At the optB88-vdW level, Ca$_4$MgTe$_5$ (space group #71) shows a volume of the conventional unit cell (20 atoms) of 627.4 Å³ and a volume per atom of 31.37 Å³.
According to r²SCAN+U, Cr$_2$GeO$_5$ (space group #15) has a volume of the conventional unit cell of 315.2 Å³ and a number of formula units Z of 4.
At the DFT (PBE) level, BaAl$_2$TiO$_6$ (space group #155) shows a volume of the conventional unit cell (hexagonal axes) of 335.6 Å³, a number of formula units Z of 3 and a volume per atom of 11.19 Å³.
At the r2SCAN meta-GGA level, HfVMn (space group #38) shows a volume of the conventional unit cell (24 atoms) of 379.4 Å³.
According to PET-MAD-S 1.6 (machine-learned potential), In4AlSbPAs5 (space group Cm) has a volume of the conventional unit cell of 667.8 Å³, a number of atoms in the cell of 24 and a volume per atom of 27.82 Å³.
According to r2SCAN meta-GGA, MgCdHgTe$_3$ (space group #44) has a volume of the conventional unit cell (12 atoms) of 417.9 Å³.
At the DFT (PBEsol) level, ScInGaTiO$_6$ (space group #146) shows a volume of the conventional unit cell (hexagonal axes) of 336.8 Å³, a number of atoms in the cell of 30 and a volume per atom of 11.23 Å³.
According to DFT (PBEsol), PbGe$_3$Sn$_2$S$_2$Se$_4$ (space group #38) has a volume of the conventional unit cell of 572.6 Å³ and a number of formula units Z of 2.